First-principles data

r²SCAN run on HfAuSi in Pnma, #62 finished: states at the Fermi level = 0.38 per eV per atom